| crystal | space group | theory | Fermi-level density of states [per eV per atom] |
|---|---|---|---|
| orthorhombic Al₅Pt₃Er | Pnma | r2SCAN meta-GGA | 0.30 |
| orthorhombic AlWV₂ | Ama2 | r2SCAN meta-GGA | 0.91 |
| Ba2PdGaAl6 | R-3m | r2SCAN meta-GGA | 0.27 |
| Mg6RhAg | I4/mmm | r2SCAN meta-GGA | 0.32 |
| trigonal In₂AgCa₆ | P-3m1 | r2SCAN meta-GGA | 0.17 |
| orthorhombic Mn₂OF₃ | Amm2 | r2SCAN+U | 0.10 |
| tetragonal GaCoMn₂C | P4/mmm | r2SCAN meta-GGA | 0.44 |
| tetragonal Al₄ZnIr₅ | P4/mmm | r2SCAN meta-GGA | 0.13 |
| hexagonal ScLa₃Sb₅ | P6₃/mcm | r2SCAN+rVV10 | 0.27 |
| orthorhombic IrRu₄Co | Amm2 | r2SCAN meta-GGA | 0.85 |
| tetragonal Pt₇YSi₂ | I4/mmm | r2SCAN meta-GGA | 0.27 |
| La3Ir3Ga | Cmcm | r2SCAN meta-GGA | 0.45 |
| hexagonal ordered Rb₀.₅Na₀.₅In₂ | P6/mmm | r2SCAN meta-GGA | 0.31 |
| orthorhombic AgPtPdY | Pmmm | r2SCAN meta-GGA | 0.18 |
| B1 cerium nitride | - | r2SCAN meta-GGA | 0.88 |
| tetragonal RuFe₃ | P4/mmm | r2SCAN meta-GGA | 0.70 |
| monoclinic W₂Nb₃Ta₄ | C2/m | r2SCAN meta-GGA | 1.04 |
| cubic GaMn₄Mo | F-43m | r2SCAN meta-GGA | 0.93 |
| Ca2LaY | P4mm | r2SCAN meta-GGA | 0.64 |
| cubic SnZnCa₂ | Fm-3m | r2SCAN meta-GGA | 0.18 |
| orthorhombic CrZrGe | Pnma | r2SCAN meta-GGA | 0.60 |
| monoclinic Cu₂Pt₃Ti₂ | C2/m | r2SCAN meta-GGA | 0.49 |
| tetragonal Zn₃PtY₄ | P4/mmm | r2SCAN meta-GGA | 0.70 |
| ZrNi4Au | F-43m | r2SCAN meta-GGA | 0.46 |